DFT results

DFT (r2SCAN) gives intermetallic ScTaCo2 (P4/mmm, #123) a magnetic moment on the scandium atom of -0.21 μB, a magnetic moment on the tantalum atom of -0.09 μB and a magnetic moment on the cobalt atom of 1.40 μB.